Ir2Si (P6_3/mmc); SevenNet-0 (machine-learned potential); unit-cell volume: 83.60 Å³; number of formula units Z: 2
Cu3Ru (Pmmm); PBEsol; unit-cell volume (4 atoms): 47.92 Å³
Hg2CdS3 (Imm2); r2SCAN; unit-cell volume (Z = 2): 309.8 Å³; volume per atom: 25.82 Å³
BaCdTe2 (P21/c); HSE06; unit-cell volume: 645.0 Å³; number of atoms in the cell: 16
Fe6Ge2B (P-62m); r2SCAN; unit-cell volume: 102.4 Å³; number of formula units Z: 1
IrBaO4 (C2/c); MACE-MPA-0 (machine-learned potential) (remark: doubtful: it relaxed to a cell whose proportions differ from the given one's by over 8%); unit-cell volume (Z = 4): 429.3 Å³
ordered Cd0.75Zn0.25Te (P-43m); PBEsol; unit-cell volume (8 atoms): 260.4 Å³
Pa3MgO8 (Pm-3m); HSE06; unit-cell volume: 150.4 Å³; number of formula units Z: 1
ordered AlP0.5Sb0.5 (P3m1); r²SCAN+D4; unit-cell volume: 97.90 Å³; number of atoms in the cell: 4; volume per atom: 24.47 Å³
RhY2SrO6 (P2_1/c); r2SCAN; unit-cell volume (Z = 2): 272.8 Å³
V4CN3 (Cmm2); PET-OMat-S (machine-learned potential); unit-cell volume (Z = 2): 139.9 Å³; volume per atom: 8.744 Å³
ordered Li2Se0.75S0.25 (Pm-3m); PBEsol; unit-cell volume: 202.7 Å³; number of atoms in the cell: 12; volume per atom: 16.89 Å³